InPd2Cu [No. 225] by DFT-LDA → cell volume V (Z = 4) 233.7 Å³
MnBi2FeO6 [No. 148] by CHGNet 0.3.0 (machine-learned potential) → volume of the unit cell (hexagonal axes, Z = 3) 378.0 Å³
Al2CTe [No. 160] by DFT (PBEsol) → unit cell volume (hexagonal axes, 12 atoms) 227.6 Å³
PdPtSi2 [No. 26] by SevenNet-l3i5 (machine-learned potential) → unit cell volume (8 atoms) 122.3 Å³
MoB [I41/amd] by DFT (PBEsol) → cell volume V (Z = 8) 162.5 Å³
CuSiPS [R3m] by DFT-LDA → cell volume (hexagonal axes) 203.5 Å³, number of atoms in the cell 12
CsRb2P [No. 225] by DFT (r2SCAN) → conventional cell volume (16 atoms) 596.3 Å³
CoIr2Pd [No. 166] by DFT (r2SCAN) → unit-cell volume (hexagonal axes) 164.2 Å³, number of atoms in the cell 12